First-principles data

RbLi2H3 in I4/mmm, #139 | r2SCAN+D3(BJ) | mean electronic dielectric constant ε_∞: 3.177 | long-wavelength index of refraction (isotropic average): 1.782 | birefringence (n_e − n_o): -0.039
NiPtO4 in P-3m1, #164, SL with (m, n) = (1, 1) | r²SCAN (remark: doubtful) | mean electronic dielectric constant ε_∞: 11.16 | long-wavelength index of refraction (isotropic average): 3.341
BaPb2SnTe4 in P4/mmm | GGA-PBEsol (remark: doubtful) | mean electronic dielectric constant ε_∞: 22.86 | long-wavelength index of refraction (isotropic average): 4.781
Be2CdZnSe4 in P3m1, #156 | GGA-PBEsol (remark: doubtful) | mean electronic dielectric constant ε_∞: 6.840 | long-wavelength index of refraction (isotropic average): 2.615